r²SCAN+rVV10 gives C12H10N4O3 (#2) a formation energy per atom of -0.1 eV/atom.
r2SCAN predicts that a randomly mixed alloy of BeS0.631Se0.369 (#216) has a mixing enthalpy ΔH_mix of 12.6 meV per atom, a ΔH_mix/[x(1 − x)] of 0.108 eV per shared site, a calculated density of 3.15 g/cm³ and a volume in excess of the Vegard's law prediction of 0.0 %.
r²SCAN+rVV10 predicts that an Ar (111)/SiC2N4 (111) stack has a shortest nearest-neighbor distance across the interface of 3.29 Å.
r2SCAN gives Ni4Sc3Sn4 (#71) a CIE 1976 lightness of 73, an a* coordinate in CIELAB color space of 3, a CIE b* of -1 and a chroma (C*ab) of 3.
PET-MAD-S 1.6 (machine-learned potential) predicts that Cu2InMg4 (#166) has a lowest q = 0 optical phonon frequency ν_opt (minus sign if imaginary) of 74.21 1/cm.
r2SCAN predicts that HfNi2Zn3 (#191) has a principal component of the electric field gradient at the hafnium site of 28.3 ×10²¹ V/m², a hafnium electric field gradient (EFG) asymmetry parameter of 0.00, an unsigned quadrupole coupling constant (QCC) of Hf of 2308 MHz, a highest pure quadrupole resonance frequency of hafnium of 495 MHz, a principal component of the electric field gradient at the nickel site of 1.65 ×10²¹ V/m² and a nickel electric field gradient (EFG) asymmetry parameter of 0.00.
r2SCAN predicts that L21 Co2MnTi has a bulk modulus B0 of 168 GPa.
r²SCAN+U predicts that Ba2CeMnO5 (#62) has a calculated density of 5.87 g/cm³ and an energy above the lowest-energy combination of other phases of 10 meV per atom.